r²SCAN, against HSE06's band edges gives a Mn_Zn center in cubic F6 Sn1 Zn1 (Pn-3, cubic) a donor ionization energy of 3.04 eV and a trap depth of the deepest defect level, relative to the nearest band edge of 3.04 eV.
r²SCAN+rVV10, against HSE06's band edges predicts that a H_i center in orthorhombic Hf1 Pb1 Se3 (Pnma, orthorhombic) has a donor ionization energy of 0.48 eV, an interstitial hydrogen acceptor energy EA − EV of 1.09 eV and a trap depth of the deepest defect level, relative to the nearest band edge of 0.48 eV.
r²SCAN+rVV10, against HSE06's band edges predicts that interstitial H in orthorhombic CsPbBr3 (Pnma) has a donor ionization energy of 1.38 eV, an interstitial hydrogen acceptor energy EA − EV of 1.27 eV and a trap depth of the deepest defect level, relative to the nearest band edge of 1.27 eV.
r²SCAN+rVV10, against HSE06's band edges predicts that a H_i center in orthorhombic La1 Li1 S4 Si1 (Ama2, orthorhombic) has a donor ionization energy of 1.49 eV, an energy of the defect's acceptor level (E_VBM = 0) of 2.06 eV and a trap depth of the deepest defect level, relative to the nearest band edge of 1.49 eV.